CdInAsS (space group R3m), Sn on In's site | DD-RSH-CAM | (+/0) defect level above the top of the valence band: 1.09 eV | (+/0) defect level below the bottom of the conduction band: 0.00 eV
hexagonal La3CSb (space group P63/mmc) | r2SCAN+rVV10 | logarithmic derivative of the magnetic moment with respect to volume: 5.21 | bulk modulus (K): 48.3 GPa
rhombohedral CuMn3Cr8S16 (space group R3m) | r2SCAN | B0: 92 GPa
La3RhGa3Ge2 (space group P-62m) | r2SCAN | main component Vzz of the EFG tensor at Ga: -9.46 ×10²¹ V/m² | EFG asymmetry (Ga): 0.09 | abs(CQ) for Ga: 39.1 MHz | maximum gallium nuclear quadrupole resonance (NQR) frequency: 19.6 MHz | main component Vzz of the EFG tensor at Ge: -14.6 ×10²¹ V/m² | EFG asymmetry (Ge): 0.00